DFT results

According to r2SCAN, Ge3Rh2 (R-3c) has a conventional cell volume (hexagonal axes) of 531.6 Å³ and a number of formula units Z of 6.
At the r2SCAN level, Nb4NiZr4 (I4/mmm) shows a conventional cell volume of 345.9 Å³ and a number of atoms in the cell of 18.
At the r2SCAN level, AgPtSr3 (Cmmm) shows a conventional cell volume (20 atoms) of 711.4 Å³.
According to PET-OMAD-S (machine-learned potential), NScY2Zn (P4/mmm) has a conventional cell volume of 96.87 Å³, a number of atoms in the cell of 5 and a volume per atom of 19.37 Å³.